DFT results

DFT (r2SCAN) gives Ca2GeO4 (P2_1/c) a nearest-neighbour bond length d(Ge–O) of 1.73 angstrom and a nearest-neighbour bond length d(Ca–O) of 2.23 angstrom. DFT (r2SCAN) gives La2Ni4ZnGe3 (P-4m2) a Bader volume averaged over La sites of 20.6 Å3, a Bader volume averaged over Ni sites of 14.9 Å3, a Bader volume averaged over Zn sites of 14.4 Å3 and a Bader volume averaged over Ge sites of 18.3 Å3. r2SCAN with HSE06 band edges predicts that a molybdenum vacancy in Sr5Mo2N7 (P-1) (site 2i at 0.38 0.79 0.41, in the growth that favours it most) has an E_form at the VBM (q = 0) of 6.80 eV, an E_form at the VBM (q = -1) of 8.21 eV, an E_form at the VBM (q = -3) of 11.05 eV and an E_form at the VBM (q = -4) of 13.42 eV. r2SCAN+rVV10 predicts that TbInSnCl6 (P312) has a formation energy from the elements of -1.79 eV/atom. AM05 gives VTi2SiC4 (P3m1) a near-Fermi-level density of states (DOS, window half-width ≈ 0.2 eV) of 0.355 states/eV per atom. DFT (r2SCAN) predicts that CaVOS2 (C2/m) has a transport spin polarization of 46 %. r2SCAN+rVV10 gives the Zr(0001)–YF3(111) interface an interlayer distance at the interface of 1.44 angstrom. DFT (r2SCAN) predicts that Mn2Ni3Zn (P4/mmm) has a nearest-neighbour bond length d(Ni–Zn) of 2.49 angstrom and a nearest-neighbour bond length d(Mn–Ni) of 2.50 angstrom. HSE06+BSE gives Mg2SrS3 (P-3m1) a refractive index at 589 nm including excitonic effects of 2.480. DFT (r2SCAN) predicts that a (20-1) slab of ZrFe3Si2 (C2/m) has an E_surf of 2.15 J m-2. DFT (r2SCAN) predicts that Sc2Co3Ga4 (Fmmm) has a density of electronic states at ε_F of 0.40 per eV per atom. DFT (r2SCAN) predicts that Ba2Pd6BiP (Pmmn) has a volume per atom of 22.6 Å^3/atom. hybrid DFT (HSE06) gives Pt2InGaSi2 (P-4m2) (1 + 1 superlattice) (remark: doubtful: it includes the strain energy of another functional's geometry) a formation energy from the elements of -0.59 eV/atom. DFT (r2SCAN) predicts that TaCuAu2 (P4/mmm) has a formation energy from the elements of -0.06 eV/atom. r2SCAN shifted to the HSE06 gap gives albite (NaAlSi3O8) a direct absorption onset at α = 1 μm⁻¹ of 7.90 eV, a calculated blueshift of the absorption onset from the bandgap of 1.03 eV, a direct absorption onset at α = 10 μm⁻¹ of 8.76 eV, an α at 589 nm (direct transitions only) of 0.00 per μm and a maximum theoretical PV efficiency for a 0.5-micrometer-thick absorber (direct absorption only) of 0.0 %. DFT (PBEsol) predicts that NpIr2Si2 (P4/nmm) (remark: not the ground state) has a volume per atom of 16.3 Å^3/atom. hybrid DFT (HSE06) predicts that C9H9BrN2O4 (P-1) has a calculated smallest direct gap of 3.38 eV and a calculated energy gap including spin-orbit interaction of 3.35 eV. r2SCAN+rVV10 with HSE06 band edges predicts that fluorine substituting for sulfur in CsTmS2 (R-3m) (in the growth that favours it most) has a formation energy with the Fermi level at midgap of -0.41 eV. Boltzmann equation in the hybrid HSE06 gives Cu2BeGeS4 (I-4) (temperature: 300) an orientation-averaged phonon thermal conductivity at 300 K calculated with the HSE06 hybrid functional of 7.36 W/mK, a κ_L along the lowest-κ direction at 300 K (HSE06, BTE) of 7.35 W/mK, a highest-to-lowest directional ratio of lattice thermal conductivity κ_l at 300 K obtained by solving the BTE with HSE06 of 1.00, a HSE06-BTE average phonon linewidth normalized by frequency at 300 K of 2.03 % and a relative coherence contribution to the lattice thermal conductivity at 300 K (BTE, HSE06) of 1.53 %. r2SCAN with spin–orbit coupling predicts that conduction-band electrons in RbSrPO4 (Pnma) has a thermopower S with 1e+18 carriers/cm³ at 900 K of -535 μV/K, a thermopower S with 1e+19 carriers/cm³ at 900 K of -338 μV/K and a thermopower S with 1e+20 carriers/cm³ at 900 K of -156 μV/K. r2SCAN+rVV10 predicts that LiRaPo2 (P4/nmm) has a plasma frequency of 4.17 eV, a √⟨v_F²⟩ of 14.1 ×10⁵ m/s, a λ × ρ_0 of 39.9 ×10⁻¹⁶ Ω m², a lowest plasma frequency ω_p of 0.08 eV, a highest plasma frequency ω_p in any direction of 5.11 eV and a resistivity × MFP along the best axis of 26.6 ×10⁻¹⁶ Ω m². r2SCAN+rVV10 gives Sr2NCl (R-3m) a formation energy from the elements of -1.75 eV/atom. hybrid DFT (HSE06) predicts that CoSn2O5 (Cmcm) has a max. abs. magnetic moment per Co atom (within atomic spheres) of 2.57 Bohr magnetons. SevenNet-0 (machine-learned potential) predicts that HfZr2Ni (P4/mmm) has a K_0 of 111 GPa.